DFT results

| Crystal | Space group | Functional | Result |
|---|---|---|---|
| rock-salt HfN | Fm-3m | DFT (r2SCAN) | shortest Hf–N distance 2.26 Å |
| Y-Pt-Cu compound Y₄Pt₃Cu | Pmm2 | DFT (r2SCAN) | shortest Pt–Cu distance 2.71 Å; shortest Y–Pt distance 2.85 Å |
| Cs₂RbInCl₆ (cesium rubidium indium chloride) | Pmmn | r2SCAN+rVV10 | shortest In–Cl distance 2.51 Å; shortest Rb–Cl distance 3.07 Å; shortest Cs–Cl distance 3.55 Å |
| Li₅GaGe₂O₈ | P2₁ | DFT (r2SCAN) | shortest Ge–O distance 1.72 Å; shortest Ga–O distance 1.85 Å; shortest Li–O distance 1.87 Å |
| Rb₂ThPuTe₄ (rubidium thorium plutonium telluride) | P2/m | r2SCAN+rVV10 | shortest Th–Te distance 3.14 Å; shortest Pu–Te distance 3.21 Å; shortest Rb–Te distance 3.59 Å |
| Ba₂NbWN₅ (barium niobium tungsten nitride) | Cmc2₁ | DFT (r2SCAN) | shortest W–N distance 1.78 Å; shortest Nb–N distance 1.81 Å; shortest Ba–N distance 2.75 Å |
| ZnBe₃O₄ (zinc beryllium oxide) | I4̄2m | DFT (r2SCAN) | shortest Be–O distance 1.65 Å; shortest Zn–O distance 1.92 Å |
| Cs₂Ce₂MgSe₆ (cesium cerium magnesium selenide) | C2/m | r2SCAN+rVV10 | shortest Mg–Se distance 2.81 Å; shortest Ce–Se distance 2.85 Å; shortest Cs–Se distance 3.59 Å |
| Hf-Pt-Al compound Hf₂PtAl₃ | P6₃/mmc | DFT (r2SCAN) | nearest-neighbour spacing d(Al–Al) 2.59 Å; shortest Pt–Al distance 2.60 Å; nearest-neighbour spacing d(Hf–Hf) 3.04 Å |
| Ba₂Sr(PO₄)₂ | R3̄m | DFT (r2SCAN) | shortest P–O distance 1.53 Å; shortest Ba–O distance 2.55 Å; shortest Sr–O distance 2.64 Å |
| Rb2NaVI6 | C2/m | r2SCAN+U+rVV10 | shortest V–I distance 2.78 Å; shortest Na–I distance 3.07 Å; shortest Rb–I distance 3.67 Å |
| MnRu₂As (manganese ruthenium arsenide) | Fm3̄m | DFT (r2SCAN) | shortest Mn–Ru distance 2.60 Å; shortest Ru–As distance 2.60 Å |